First-principles data

We ran r2SCAN on the 121Sb Mössbauer spectrum of ordered AlSb₀.₁₂₅As₀.₈₇₅ (F-43m, #216) and found that its isomer shift against InSb (Sb) is 1.79 mm/s and its quadrupole coupling (Sb) is 0.00 mm/s.
We ran r²SCAN+rVV10 on the 121Sb Mössbauer spectrum of Bi₅Sr₈Sb (I-4, #82) and found that its isomer shift against InSb (Sb) is 1.09 mm/s, its quadrupole coupling (Sb) is -2.14 mm/s, its field gradient Vzz (Sb) is 4.88 ×10²¹ V/m² and its field gradient's asymmetry (Sb) is 0.00.
When the 121Sb Mössbauer spectrum of Cu₃Tb₃Sb₄ (I-43d, #220) is calculated with r2SCAN, the isomer shift against InSb (Sb) is 1.22 mm/s, the quadrupole coupling (Sb) is 7.39 mm/s, the field gradient Vzz (Sb) is -16.9 ×10²¹ V/m² and the field gradient's asymmetry (Sb) is 0.00.
When the 121Sb Mössbauer spectrum of BiMg₄SbN (Cmcm, #63) is calculated with r2SCAN, the isomer shift against InSb (Sb) is 0.40 mm/s, the quadrupole coupling (Sb) is 1.43 mm/s, the field gradient Vzz (Sb) is -3.27 ×10²¹ V/m² and the field gradient's asymmetry (Sb) is 0.64.
When the 121Sb Mössbauer spectrum of Sc₅Sb₄Te (I4/m, #87) is calculated with r²SCAN+rVV10, the isomer shift against InSb (Sb) is 1.44 mm/s, the quadrupole coupling (Sb) is 0.59 mm/s, the field gradient Vzz (Sb) is -1.35 ×10²¹ V/m² and the field gradient's asymmetry (Sb) is 0.08.
When the 121Sb Mössbauer spectrum of Sn₄SbTe₂S (P2/m, #10) is calculated with r²SCAN+rVV10, the isomer shift against InSb (Sb) is -0.58 mm/s, the quadrupole coupling (Sb) is -2.03 mm/s, the field gradient Vzz (Sb) is 4.63 ×10²¹ V/m² and the field gradient's asymmetry (Sb) is 0.43.
When the 121Sb Mössbauer spectrum of ordered K₀.₅Li₀.₅SbS₂ (Cmcm, #63) is calculated with r2SCAN, the isomer shift against InSb (Sb) is -8.22 mm/s, the quadrupole coupling (Sb) is -0.62 mm/s, the field gradient Vzz (Sb) is 1.42 ×10²¹ V/m² and the field gradient's asymmetry (Sb) is 0.58.
We ran r2SCAN on the 121Sb Mössbauer spectrum of Ag₅Ca₆Sb (Immm, #71) and found that its isomer shift against InSb (Sb) is 0.96 mm/s, its quadrupole coupling (Sb) is 0.62 mm/s, its field gradient Vzz (Sb) is -1.42 ×10²¹ V/m² and its field gradient's asymmetry (Sb) is 0.89.